Computed values

## hexagonal ZnS(0001)A [4H polytype] grown on cubic C(111)
r2SCAN+rVV10 results
shortest distance across: 1.90 Å